First-principles data

formula, space group, theory, width of the photon-energy range with hyperbolic dispersion [eV], average interband ε₂ between 800 and 2500 nm
monoclinic AgGa₁₁Sn, "C2/m, No. 12", r2SCAN, 0.00, 120
orthorhombic Pt₃Zn₂Ga, "Cmmm, No. 65", r2SCAN, 0.00, 13